Simulation summary

Crystal	Space group	Functional	Result
C₄H₄F₃LiO₆S	#14	r2SCAN+rVV10	1s-projected electron count per H site in the occupied bands 0.7; mean energy of the filled hydrogen 1s states measured from the valence band edge -4.19 eV; 2p-projected electron count per C site in the occupied bands 2.2; mean energy of the filled carbon 2p states measured from the valence band edge -5.18 eV; 2p-projected electron count per O site in the occupied bands 4.7; mean energy of the filled oxygen 2p states measured from the valence band edge -2.89 eV
NiRuCuSi	F-43m	r2SCAN	3p-projected electron count per Si site in the occupied bands 2.9; centre of gravity of the occupied Si 3p states with respect to the Fermi energy -4.79 eV
rock-salt CdTe	-	r2SCAN+rVV10	4d-projected electron count per Cd site in the occupied bands 10; centre of gravity of the occupied Cd 4d states with respect to the Fermi energy -8.61 eV; 5s-projected electron count per Te site in the occupied bands 1.9; centre of gravity of the occupied Te 5s states with respect to the Fermi energy -10.88 eV; 5p-projected electron count per Te site in the occupied bands 5.0; centre of gravity of the occupied Te 5p states with respect to the Fermi energy -2.23 eV
CdPuF₆	#166	r2SCAN+U	2p-projected electron count per F site in the occupied bands 5.6; mean energy of the filled fluorine 2p states measured from the valence band edge -3.02 eV
La₂Fe₁₇C₂	#12	r2SCAN	5d-projected electron count per La site in the occupied bands 2.5; centre of gravity of the occupied La 5d states with respect to the Fermi energy -2.62 eV; 4f-projected electron count per La site in the occupied bands 0.2; centre of gravity of the occupied La 4f states with respect to the Fermi energy -1.85 eV; 3d-projected electron count per Fe site in the occupied bands 6.7; centre of gravity of the occupied Fe 3d states with respect to the Fermi energy -2.58 eV
C₆H₄HgN₄S₂	#15	r2SCAN+rVV10	5d-projected electron count per Hg site in the occupied bands 9.9; mean energy of the filled mercury 5d states measured from the valence band edge -5.57 eV; 2p-projected electron count per C site in the occupied bands 2.5; mean energy of the filled carbon 2p states measured from the valence band edge -5.24 eV; 2p-projected electron count per N site in the occupied bands 3.6; mean energy of the filled nitrogen 2p states measured from the valence band edge -3.92 eV
HfPd5Ge	P4/mmm	r2SCAN	5d-projected electron count per Hf site in the occupied bands 2.7; centre of gravity of the occupied Hf 5d states with respect to the Fermi energy -3.84 eV; 4d-projected electron count per Pd site in the occupied bands 9.3; centre of gravity of the occupied Pd 4d states with respect to the Fermi energy -3.90 eV; 4s-projected electron count per Ge site in the occupied bands 1.4; centre of gravity of the occupied Ge 4s states with respect to the Fermi energy -9.97 eV
PbThCl₁₄	#1	r2SCAN+rVV10	3p-projected electron count per Cl site in the occupied bands 5.2; mean energy of the filled chlorine 3p states measured from the valence band edge -1.89 eV
Y2BiWO8	Cmmm	r2SCAN	5d-projected electron count per W site in the occupied bands 3.0; centre of gravity of the occupied W 5d states with respect to the Fermi energy -4.92 eV; 2p-projected electron count per O site in the occupied bands 4.9; centre of gravity of the occupied O 2p states with respect to the Fermi energy -2.92 eV
La₂Hf₂O₇	#4	r2SCAN	2p-projected electron count per O site in the occupied bands 4.9; mean energy of the filled oxygen 2p states measured from the valence band edge -1.66 eV
Rb3SbH2	P-1	r2SCAN+rVV10	1s-projected electron count per H site in the occupied bands 1.3; mean energy of the filled hydrogen 1s states measured from the valence band edge -2.92 eV
CsYbBr3	Pm-3m	r2SCAN+rVV10	5p-projected electron count per Cs site in the occupied bands 6.0; mean energy of the filled cesium 5p states measured from the valence band edge -10.76 eV; 5d-projected electron count per Yb site in the occupied bands 1.1; mean energy of the filled ytterbium 5d states measured from the valence band edge -5.65 eV; 4f-projected electron count per Yb site in the occupied bands 14; mean energy of the filled ytterbium 4f states measured from the valence band edge -0.09 eV
CsKBiO3	C2/c	r2SCAN	6p-projected electron count per Bi site in the occupied bands 1.3; centre of gravity of the occupied Bi 6p states with respect to the Fermi energy -4.80 eV; 2p-projected electron count per O site in the occupied bands 5.1; centre of gravity of the occupied O 2p states with respect to the Fermi energy -3.17 eV
Pt₉GaSn₂	#123	r2SCAN	5s-projected electron count per Sn site in the occupied bands 1.4; centre of gravity of the occupied Sn 5s states with respect to the Fermi energy -8.11 eV; 5p-projected electron count per Sn site in the occupied bands 2.5; centre of gravity of the occupied Sn 5p states with respect to the Fermi energy -5.41 eV
ScTiRh₄Al₂	#123	r2SCAN	3d-projected electron count per Sc site in the occupied bands 1.8; centre of gravity of the occupied Sc 3d states with respect to the Fermi energy -3.30 eV; 3d-projected electron count per Ti site in the occupied bands 2.7; centre of gravity of the occupied Ti 3d states with respect to the Fermi energy -3.18 eV; 4d-projected electron count per Rh site in the occupied bands 8.4; centre of gravity of the occupied Rh 4d states with respect to the Fermi energy -3.48 eV
Pu₂Rh₃Si	#166	r2SCAN	3p-projected electron count per Si site in the occupied bands 2.6; centre of gravity of the occupied Si 3p states with respect to the Fermi energy -3.86 eV
CsTl(HF₂)₂	#97	r2SCAN	1s-projected electron count per H site in the occupied bands 0.3; mean energy of the filled hydrogen 1s states measured from the valence band edge -5.88 eV; 2p-projected electron count per F site in the occupied bands 5.7; mean energy of the filled fluorine 2p states measured from the valence band edge -2.18 eV
AgBi(IO3)4	Cc	r2SCAN+rVV10	4d-projected electron count per Ag site in the occupied bands 9.9; mean energy of the filled silver 4d states measured from the valence band edge -1.11 eV; 6s-projected electron count per Bi site in the occupied bands 1.9; mean energy of the filled bismuth 6s states measured from the valence band edge -8.50 eV; 6p-projected electron count per Bi site in the occupied bands 1.1; mean energy of the filled bismuth 6p states measured from the valence band edge -5.16 eV
RbIn₃Cr₂O₈(OH)₆	#166	r2SCAN	4p-projected electron count per Rb site in the occupied bands 6.0; mean energy of the filled rubidium 4p states measured from the valence band edge -7.69 eV; 5s-projected electron count per In site in the occupied bands 0.5; mean energy of the filled indium 5s states measured from the valence band edge -5.28 eV; 5p-projected electron count per In site in the occupied bands 0.7; mean energy of the filled indium 5p states measured from the valence band edge -3.54 eV
Y₆Au₅Ga	#71	r2SCAN	4d-projected electron count per Y site in the occupied bands 2.1; centre of gravity of the occupied Y 4d states with respect to the Fermi energy -2.61 eV; 5d-projected electron count per Au site in the occupied bands 9.6; centre of gravity of the occupied Au 5d states with respect to the Fermi energy -5.06 eV; 4s-projected electron count per Ga site in the occupied bands 1.3; centre of gravity of the occupied Ga 4s states with respect to the Fermi energy -6.33 eV
Ag₃NiBr₂F₆	#12	r2SCAN+U	2p-projected electron count per F site in the occupied bands 5.6; centre of gravity of the occupied F 2p states with respect to the Fermi energy -3.72 eV
CsRbCdH₄	#63	r2SCAN	5p-projected electron count per Cs site in the occupied bands 6.0; mean energy of the filled cesium 5p states measured from the valence band edge -7.62 eV; 4p-projected electron count per Rb site in the occupied bands 6.0; mean energy of the filled rubidium 4p states measured from the valence band edge -10.63 eV; 4d-projected electron count per Cd site in the occupied bands 10; mean energy of the filled cadmium 4d states measured from the valence band edge -6.68 eV
SrMgIn2	P4/mmm	r2SCAN	5s-projected electron count per In site in the occupied bands 1.5; centre of gravity of the occupied In 5s states with respect to the Fermi energy -5.24 eV; 5p-projected electron count per In site in the occupied bands 2.7; centre of gravity of the occupied In 5p states with respect to the Fermi energy -2.12 eV
NbRhGe	#216	r2SCAN	4d-projected electron count per Nb site in the occupied bands 4.0; mean energy of the filled niobium 4d states measured from the valence band edge -2.08 eV; 4d-projected electron count per Rh site in the occupied bands 8.2; mean energy of the filled rhodium 4d states measured from the valence band edge -3.09 eV; 4s-projected electron count per Ge site in the occupied bands 1.4; mean energy of the filled germanium 4s states measured from the valence band edge -8.67 eV